Computed values

| crystal | symmetry | functional | plasma frequency [eV] | rms Fermi velocity [×10⁵ m/s] | resistivity times mean free path [×10⁻¹⁶ Ω m²] | lowest plasma frequency [eV] | highest plasma frequency [eV] | resistivity times mean free path along best axis [×10⁻¹⁶ Ω m²] |
|---|---|---|---|---|---|---|---|---|
| TiNbCP | P6̄m2, hexagonal | DFT (r2SCAN) | 2.39 | 3.51 | 33.9 | 2.08 | 2.52 | 29.5 |